Formula; Symmetry; Case; Functional; Defect formation energy at the valence band maximum (q = +1) [eV]; Defect formation energy at the valence band maximum (q = 0) [eV]; Defect formation energy at the valence band maximum (q = -1) [eV]
delafossite CuGaO2; R-3m; Cl on O's site, in the growth that favours it most; r2SCAN with HSE06 band edges; 2.19; 4.57; 7.43